Compound; Symmetry; Theory; Unit-cell volume (Z = 2) [Å³]; Volume per atom [Å³]
tetragonal AuRhNb; I4mm; PBEsol; 96.30; 16.05